Pm-3m HoHg(110) on I4/m CsAgO(110)
functional: r²SCAN+rVV10 with HSE06 band edges
remark: this method failed a lab check: a barrier's change between two metals on one substrate; 4f levels left out
E_c − E_F at the interface: 0.22 eV
E_F − E_v at the interface: 2.51 eV

413 MAX phase AlTi₄N₃ (0001)/rhombohedral MgAl₂Se₄ (0001)
functional: r²SCAN+rVV10 with HSE06 band edges
remark: this method failed a lab check: a barrier's change between two metals on one substrate
E_c − E_F at the interface: 0.18 eV
E_F − E_v at the interface: 1.78 eV

monolayer PtS2 on TaSe2
functional: r²SCAN+rVV10 with HSE06 band edges
remark: this method failed a lab check: a barrier's change between two contacts, against spectra
E_c − E_F at the interface: 1.287 eV
E_F − E_v at the interface: 1.363 eV

InGaP₂ (001)–Be interface
functional: r²SCAN with HSE06 band edges
remark: this method failed a lab check: a barrier's change between two contacts on one III–V crystal; this method failed a lab check: a barrier's change between two nitrides or other such compounds on Si or Ge
E_c − E_F at the interface: 0.59 eV
E_F − E_v at the interface: 1.15 eV

RhSb on diamond(110)
functional: r²SCAN with HSE06 band edges
remark: this method failed its lab check
E_c − E_F at the interface: 4.08 eV
E_F − E_v at the interface: 1.22 eV

NiBi2 on 4H-SiC(000-1)
functional: r²SCAN with HSE06 band edges
remark: this method failed its lab check
E_c − E_F at the interface: 1.36 eV
E_F − E_v at the interface: 1.77 eV

monolayer ZrSe₂ in contact with Au (111)
functional: r²SCAN+rVV10 with HSE06 band edges
remark: this method failed a lab check: a barrier's change between two contacts, against spectra
E_c − E_F at the interface: 0.255 eV
E_F − E_v at the interface: 0.787 eV

CdSe (0001)–Cd interface
functional: r²SCAN with HSE06 band edges
remark: this method failed a lab check: a barrier's change between two contacts on one III–V crystal; this method failed a lab check: a barrier's change between two nitrides or other such compounds on Si or Ge
E_c − E_F at the interface: -0.0890 eV
E_F − E_v at the interface: 1.50 eV

rutile-type IrO₂ (100)/orthorhombic perovskite YScO₃ (001), fit 2
functional: r²SCAN+rVV10 with HSE06 band edges
remark: this method failed a lab check: a barrier's change between two metals on one substrate
E_c − E_F at the interface: 3.52 eV
E_F − E_v at the interface: 2.79 eV

C in place of Si at the interface of Ti5Si3(10-11) on Si(001), 1.69×10¹⁴ per cm²
functional: DFT (r2SCAN)
remark: another sort of site lies lower; a lone dopant may differ; an idealized interface; this method failed its lab check
electron SBH: 0.11 eV
Schottky barrier height to p-type material, φ_Bp: 0.67 eV

hexagonal Ti (101̄0)/cubic antiperovskite Ca₃PN (110)
functional: r²SCAN+rVV10 with HSE06 band edges
remark: this method failed a lab check: a barrier's change between two metals on one substrate
E_c − E_F at the interface: 0.124 eV
E_F − E_v at the interface: 1.49 eV

Ge (111)–Ca₅Si₃ interface
functional: r²SCAN with HSE06 band edges
E_c − E_F at the interface: 0.56 eV
E_F − E_v at the interface: 0.09 eV

fcc Cu (111)/triclinic HfZrO₄ (110) [baddeleyite (110)], fit 4
functional: r²SCAN+rVV10 with HSE06 band edges
remark: this method failed a lab check: a barrier's change between two metals on one substrate
E_c − E_F at the interface: 1.92 eV
E_F − E_v at the interface: 3.45 eV

InP (110)–W₅Si₃ interface
functional: r²SCAN with HSE06 band edges
remark: this method failed its lab check
E_c − E_F at the interface: 0.27 eV
E_F − E_v at the interface: 1.07 eV

amorphous Ta0.6Nb0.4O2.5 on 4H-SiC
functional: r²SCAN with hybrid band edges
remark: a learned potential made the glass; this method failed a lab check: barrier for electrons
CBM of Ta₀.₆Nb₀.₄O₂.₅ relative to 4H-SiC: 0.204 eV

AlGaSb₂ (001)–VB interface
functional: r²SCAN with HSE06 band edges
remark: this method failed its lab check
E_c − E_F at the interface: 0.25 eV
E_F − E_v at the interface: 0.60 eV

Si (001)–LaSi interface, with segregated Ba
functional: r²SCAN with HSE06 band edges
remark: this method failed its lab check
E_c − E_F at the interface: 0.25 eV
E_F − E_v at the interface: 0.86 eV

hexagonal Pt₂B (0001)/cubic Si (111), fit 2
functional: r²SCAN+rVV10 with HSE06 band edges
remark: this method failed a lab check: a barrier's change between two metals on one substrate
E_c − E_F at the interface: 0.940 eV
E_F − E_v at the interface: 0.176 eV

tetragonal NbP (101)/cubic CdS (110)
functional: r²SCAN+rVV10 with HSE06 band edges
remark: this method failed a lab check: a barrier's change between two metals on one substrate
E_c − E_F at the interface: 0.16 eV
E_F − E_v at the interface: 1.95 eV

Si (110)–Cu₂Sb interface
functional: r²SCAN with HSE06 band edges
remark: this method failed its lab check
E_c − E_F at the interface: 0.58 eV
E_F − E_v at the interface: 0.54 eV

hexagonal Ti (101̄0)/monoclinic ZrO₂ (110)
functional: r²SCAN+rVV10 with HSE06 band edges
remark: this method failed a lab check: a barrier's change between two metals on one substrate
E_c − E_F at the interface: 1.18 eV
E_F − E_v at the interface: 4.02 eV

face-centered cubic Rh (100)/tetragonal BaCu₂O₂ (001)
functional: r²SCAN+rVV10 with HSE06 band edges
remark: this method failed a lab check: a barrier's change between two metals on one substrate
E_c − E_F at the interface: 0.939 eV
E_F − E_v at the interface: 1.64 eV

B1 ErAs (100)/cubic NaBr (100)
functional: r²SCAN+rVV10 with HSE06 band edges
remark: this method failed a lab check: a barrier's change between two metals on one substrate; 4f levels left out
E_c − E_F at the interface: 1.37 eV
E_F − E_v at the interface: 3.97 eV

Al(001)/GaAs(001) interface with As termination and O on the As site, 1.56×10¹⁴ cm⁻²
functional: hybrid DFT (HSE06)
remark: a nearly equal site gives another shift; an idealized interface; the same calculation in r2SCAN failed its lab check on Si and Ge
electron SBH: 0.40 eV
Schottky barrier height to p-type material, φ_Bp: 0.95 eV

In(101) on PbF2(111) (fluorite structure)
functional: r²SCAN+rVV10 with HSE06 band edges
E_c − E_F at the interface: 1.75 eV

3C-SiC/Sc₀.₉Si₀.₁O₁.₅₅ interface
functional: r²SCAN with hybrid band edges
remark: a learned potential made the glass; this method failed its lab check
CBM of Sc₀.₉Si₀.₁O₁.₅₅ relative to 3C-SiC: 2.749 eV

amorphous Hf0.8Ga0.2O1.9 on 4H-SiC
functional: r²SCAN with hybrid band edges
remark: a learned potential made the glass; this method failed a lab check: barrier for electrons
CBM of Hf₀.₈Ga₀.₂O₁.₉ relative to 4H-SiC: 0.536 eV

Er5Ga3 on c-BN(110)
functional: r²SCAN with HSE06 band edges
remark: this method failed its lab check; 4f levels left out
E_c − E_F at the interface: 2.42 eV
E_F − E_v at the interface: 3.36 eV

tetragonal NbPd₃ (001)/NaCl-type KH (100)
functional: r²SCAN+rVV10 with HSE06 band edges
remark: this method failed a lab check: a barrier's change between two metals on one substrate
E_c − E_F at the interface: 0.16 eV
E_F − E_v at the interface: 4.35 eV

3C-SiC (001)–TaIr₃ interface
functional: r²SCAN with HSE06 band edges
remark: this method failed its lab check
E_c − E_F at the interface: 0.75 eV
E_F − E_v at the interface: 1.47 eV

hexagonal WN (101̄0)/defect chalcopyrite ZnIn₂Se₄ (100)
functional: r²SCAN+rVV10 with HSE06 band edges
remark: this method failed a lab check: a barrier's change between two metals on one substrate
E_c − E_F at the interface: 0.0354 eV
E_F − E_v at the interface: 1.78 eV

hexagonal Mg (101̄1)/tetragonal ScPO₄ (100)
functional: r²SCAN+rVV10 with HSE06 band edges
remark: this method failed a lab check: a barrier's change between two metals on one substrate
E_c − E_F at the interface: 1.29 eV
E_F − E_v at the interface: 5.42 eV